formula & symmetry & functional & remark & ΔE_mix vs. Fm3̄m LaP and Fm3̄m LaSb [meV per atom] \\
\hline
La₄Sb₃P & Pm3̄m, #221 & WC & doubtful: it includes the strain energy of another functional's geometry & 63.80 \\